DFT results

Ba2Pd2Bi (Immm); r2SCAN+rVV10; imaginary part of the dielectric constant due to interband transitions at 3 eV 9.9; imaginary part of the dielectric constant due to interband transitions at 5 eV 6.7
LaRuGa (Pnma); r2SCAN; (ρλ)_max (worst transport axis) 28.1 ×10⁻¹⁶ Ω m²